Computed values

With r2SCAN shifted to the HSE06 gap, we obtain for AuRu(PO4)2 (space group P-1) a refractive index at long wavelengths of 2.33, an electronic permittivity of 5.42, a refractive index at 589 nm of 3.68, a birefringence at long wavelengths of 0.555, a birefringence at 589 nm of 2.528 and an onset of direct absorption at 1 per μm of 1.99 eV.

With r2SCAN shifted to the HSE06 gap, we obtain for Bi7Ti4TaO21 (space group C2) a refractive index at long wavelengths of 2.36, an electronic permittivity of 5.55, a refractive index at 589 nm of 2.44, a birefringence at long wavelengths of 0.050, a birefringence at 589 nm of 0.059 and a Abbe number of 23.